With DFT-PBEsol, we obtain for ordered Al0.25Ga0.75N [Pm-3m, #221] a cell volume of 73.20 Å³ and a number of atoms in the cell of 8.
With r2SCAN+rVV10, we obtain for KAuUSe3 [Cmcm, #63] a cell volume (24 atoms) of 642.7 Å³.
Calculations on Au2Al2SeS3 [C2] with PET-MAD-S 1.6 (machine-learned potential) yield a cell volume of 345.9 Å³, a number of atoms in the cell of 16 and a volume per atom of 21.62 Å³.
Calculations on TaRhFe [P63/mmc, #194] with DFT-r2SCAN yield a cell volume of 82.15 Å³, a number of formula units Z of 2 and a volume per atom of 13.69 Å³.
With r2SCAN+rVV10, we obtain for Ga6N5P [P31m, #157] a cell volume of 150.3 Å³ and a number of formula units Z of 1.
With DFT-r2SCAN, we obtain for hcp Mg [P63/mmc] a cell volume (2 atoms) of 45.11 Å³.
With DFT-PBE, we obtain for Ti2Fe2Hf2Ge5 [Ibam, #72] a cell volume of 691.7 Å³ and a number of atoms in the cell of 44.
With DFT-r2SCAN, we obtain for LaRuBiO6 [P312, #149] a cell volume (9 atoms) of 132.1 Å³ and a volume per atom of 14.68 Å³.
Calculations on CdCoTc2O6 [R3, #146] with r2SCAN+U yield a cell volume (hexagonal axes, 30 atoms) of 347.7 Å³.
Calculations on GaAlSiO4 [P63, #173] with DFT-r2SCAN yield a cell volume of 201.5 Å³ and a number of formula units Z of 2.
Calculations on Al2SeS [R3m] with PBE+D3 yield a cell volume (hexagonal axes) of 279.7 Å³ and a number of atoms in the cell of 12.
With DFT-r2SCAN, we obtain for Ti3MoRe [R3m, #160] a cell volume (hexagonal axes, 15 atoms) of 237.3 Å³ and a volume per atom of 15.82 Å³.
With MACE-MPA-0 (machine-learned potential), we obtain for Ca3AuAl3Si2 [P-62m, #189] a cell volume (Z = 1) of 182.2 Å³.
With DFT-r2SCAN, we obtain for Cd3MnFe7GaS16 [C2, #5] a cell volume of 1250 Å³, a number of atoms in the cell of 56 and a volume per atom of 22.33 Å³.
Calculations on Mg6Ir2Cu [P-3m1, #164] with DFT-r2SCAN yield a cell volume of 148.0 Å³ and a number of formula units Z of 1.
With DFT-r2SCAN, we obtain for Cs2Zr27Bi18N18 [C2/m] a cell volume (Z = 2) of 2933 Å³.
Calculations on C15 LaOs2 with r2SCAN+rVV10 yield a cell volume of 455.8 Å³ and a number of formula units Z of 8.
Calculations on Y2PdAg [Fm-3m] with PET-OMAD-S (machine-learned potential) yield a cell volume (Z = 4) of 347.4 Å³.
With DFT-PBE, we obtain for 4H-SiC a cell volume of 83.79 Å³ and a number of atoms in the cell of 8.
With BEEF-vdW, we obtain for Hg3ZnS2Te2 [Pmm2, #25] a cell volume of 245.8 Å³, a number of atoms in the cell of 8 and a volume per atom of 30.73 Å³.
With HISS, we obtain for Rb2TlGaSe6 [Cm] a cell volume (Z = 2) of 608.7 Å³.
Calculations on NaCaTi2W2Co4GeAs5 [Pm] with DFT-r2SCAN yield a cell volume of 274.6 Å³, a number of formula units Z of 1 and a volume per atom of 17.16 Å³.
With DFT-HSE06, we obtain for RuP3 [P-1, #2] a cell volume of 240.5 Å³ and a number of atoms in the cell of 16.
Calculations on BaY2NiO5 [Immm, #71] with DFT-r2SCAN yield a cell volume of 245.2 Å³, a number of formula units Z of 2 and a volume per atom of 13.62 Å³.
With DFT-r2SCAN, we obtain for Sr3Al2Sn2 [Immm] a cell volume of 446.8 Å³ and a number of formula units Z of 2.
Calculations on CaFe2Cl8 [C2/c] with r2SCAN+U+rVV10 yield a cell volume (Z = 4) of 1203 Å³.
With LAK, we obtain for CdO [P42/mnm] a cell volume of 143.1 Å³ and a number of atoms in the cell of 8.
Calculations on CdLaPd [P-62m, #189] with DFT-PBEsol yield a cell volume (9 atoms) of 207.2 Å³.
Calculations on Ti3O5 [C2/c, #15] with DFT-HSE06 yield a cell volume (Z = 4) of 410.9 Å³ and a volume per atom of 12.84 Å³.
With r2SCAN+rVV10, we obtain for RbPdAuCl4 [P-1] a cell volume of 375.1 Å³ and a number of atoms in the cell of 14.
Calculations on BaRu2BP [I4mm, #107] with SevenNet-l3i5 (machine-learned potential) yield a cell volume of 191.4 Å³, a number of formula units Z of 2 and a volume per atom of 19.14 Å³.
Calculations on HfZr2 [P6/mmm, #191] with DFT-PBEsol yield a cell volume of 65.47 Å³ and a number of atoms in the cell of 3.